Simulation summary

| crystal | space group | case | functional | electronic specific heat coefficient Cel/T [mJ/(mol K²)] |
|---|---|---|---|---|
| CoPt2Cu2 intermetallic | P-3m1 | -1.2% [0001] uniaxial strain | PBEsol+DMFT | 71.75 |
| NiAu intermetallic | P4/nmm | at 8 GPa | PBEsol+DMFT | 16.396 |
| paramontroseite VO2 | - | +2.4% (010) biaxial strain | PBEsol+DMFT | 29.118 |
| NbIr3 intermetallic | Pm-3m | - | PBEsol+DMFT | 3.456 |